DFT (PBE) predicts that lanthanum lead bromide (La$_2$PbBr) (R-3m) has a magnetic moment of 0.00 μB per formula unit.

DFT (r2SCAN) predicts that intermetallic Sm$_2$Cd$_7$ (P-3m1) (remark: 4f moments left out) has a magnetic moment of 0.00 μB/formula unit.

DFT (r2SCAN) gives nickel titanium sulfide (NiTi$_3$S$_6$) (R-3) a total magnetic moment of 0.28 μB per formula unit.

DFT (PBEsol) predicts that Co3Ni3Sn2 (Pm) (remark: another spin order may be lower) has a magnetic moment of 3.69 μB/formula unit.

r2SCAN+rVV10 gives Cu2HgSnTe3Se (Cm) a magnetic moment of 0.00 μB per formula unit.

DFT (r2SCAN) predicts that intermetallic Mn$_2$Co$_3$Al (Cmmm) has a total magnetic moment per formula unit of 10.3 μ_B.

DFT (r2SCAN) gives intermetallic CrCoPt$_6$ (Fm-3m) (remark: the magnetic order is undecided) a total spin moment per formula unit of 6.20 μB.

DFT (r2SCAN) predicts that barium platinum silicide (BaPt$_4$Si) (Cmcm) has a net magnetic moment of 0.00 μB/formula unit.

r2SCAN+rVV10 gives Ca2CeN2 (R-3m) a total magnetic moment per formula unit of 0.66 μ_B.

DFT (r2SCAN) gives RhSbAs (P2$_1$/c) a total magnetic moment of 0.00 μB/formula unit.

DFT (PBEsol) predicts that intermetallic ZrRhGa (Pnma) has a total spin moment per formula unit of 0.00 μB.

HSEsol predicts that sodium niobium sulfide (NaNbS$_2$) (P6$_3$/mmc) has a net moment per formula unit of 0.00 μB.

DFT (r2SCAN) gives IrCo5Ag2 (Amm2) (remark: another spin order may be lower) a magnetic moment per formula unit of 10.81 μB.

HSE06+D3 gives barium bismuth oxide (Ba$_2$Bi$_2$O$_5$) (P2$_1$/c) a total magnetic moment of 0.00 μB per formula unit.

DFT (r2SCAN) gives cerium cobalt tin hydride (CeCoSnH$_2$) (P6$_3$/mmc) a net magnetic moment of 0.00 μB/formula unit.

DFT (r2SCAN) gives GdNbSiN4 (Pna21) (remark: the magnetic order is undecided) a net moment of 0.00 μB/formula unit.

WC predicts that iron distannide (Fmmm) has a net magnetic moment of 0.00 μB per formula unit.

hybrid DFT (HSE06) gives Si$_3$P$_4$ (C2/m) a net magnetic moment of 0.00 μB/formula unit.

r2SCAN+rVV10 gives radium platinum selenide (Ra$_4$Pt$_2$Se) (R-3m) a total magnetic moment per formula unit of 0.00 μ_B.

r2SCAN+U gives nickel chromium vanadium oxide (NiCrVO$_5$) (C2/c) (remark: the magnetic order is undecided) a net moment of 0.00 μB/formula unit.

r2SCAN+rVV10 gives LiSi$_2$BO$_6$ (C2/c) a magnetic moment per formula unit of 0.00 μB.

hybrid DFT (HSE06) gives LiSrSF (P4/nmm) a total magnetic moment of 0.00 μB per formula unit.

r2SCAN+rVV10 gives potassium gold sulfide (KAuS$_2$) (C2/m) a magnetic moment of 0.00 μB per formula unit.

DFT (r2SCAN) predicts that aluminum phosphate (I-4) has a magnetic moment per formula unit of 0.00 μB.

DFT (r2SCAN) gives iron monoboride (Cmcm) a net magnetic moment of 1.9 μB per formula unit.

r2SCAN+U gives NiCr2ZrO6 (Pca21) (remark: the magnetic order is undecided) a net moment of 4.0 μB/formula unit.

r2SCAN+rVV10 predicts that In6SnS8 (Fm-3m) has a total magnetic moment of 0.00 μB/formula unit.

r2SCAN+U predicts that iron pyroborate (P-1) has a magnetic moment per formula unit of 0.00 μB.

DFT (r2SCAN) gives RbBa3(N3)Te3 (P21/c) a net magnetic moment of 0.00 μB/formula unit.

DFT (r2SCAN) gives tin fluoride (SnF$_3$) (Fm-3m) a total spin moment of 0.00 μB/formula unit.

DFT (r2SCAN) gives intermetallic YbPtGaAl (Pnma) a total magnetic moment of 0.00 μB per formula unit.

r2SCAN+rVV10 predicts that bismuth nickel oxide (Bi$_2$NiO$_6$) (P321) has a total spin moment of 0.00 μB per formula unit.